{"formula": "monoclinic HfO2", "sg": "P2_1/c, #14", "case": "O_i–Sn_Hf", "xc": "DFT-HSE06", "metastable transition level above valence band (0/-1) [eV]": 2.85, "metastable transition level below conduction band (0/-1) [eV]": 2.83, "metastable transition level above valence band (-1/-2) [eV]": 2.03, "metastable transition level below conduction band (-1/-2) [eV]": 3.66, "metastable transition level above valence band (-2/-3) [eV]": 4.99, "metastable transition level below conduction band (-2/-3) [eV]": 0.70}
{"formula": "monoclinic O2Zr", "sg": "P2_1/c, #14", "case": "Ta_Zr–Sr_Zr", "xc": "DFT-HSE06", "metastable transition level above valence band (0/-1) [eV]": 0.92, "metastable transition level below conduction band (0/-1) [eV]": 4.28}
{"formula": "HfO4Zr", "sg": "Pc, #7", "case": "Sr_Hf–Ga_Hf, an ordered alloy", "xc": "DFT-r2SCAN", "metastable transition level above valence band (-2/-3) [eV]": 0.83}
{"formula": "wurtzite GaN", "sg": "P63mc", "case": "Mg on Ga's site next to a vacancy of N", "xc": "DFT-HSE06", "metastable transition level above valence band (+2/+1) [eV]": 0.81, "metastable transition level below conduction band (+2/+1) [eV]": 2.38, "metastable transition level above valence band (+1/0) [eV]": 0.77, "metastable transition level below conduction band (+1/0) [eV]": 2.43}